First-principles data

Formula & Space group & Theory & Refractive index in the long-wavelength limit & Optical dielectric constant & n(589 nm) & Long-wavelength Δn & Optical birefringence at 589 nm & Direct optical absorption onset E$_{onset}$ at 1 μm⁻¹ [eV] \\
\hline
BaYFe$_4$O$_7$ & P2$_1$, No. 4 & r²SCAN+U shifted to the HSE06 gap & 2.06 & 4.26 & 2.23 & 0.042 & 0.131 & 2.34 \\